Calculated properties

According to r2SCAN+rVV10, Sb2OSe2 [C2/m, no. 12] has a phonon free energy Fph(50 K) of 32 meV/atom, a phonon free energy Fph(100 K) of 27 meV/atom, a phonon free energy Fph(298 K) of -30 meV/atom, a phonon free energy Fph(600 K) of -175 meV/atom and a phonon free energy Fph(1000 K) of -426 meV/atom.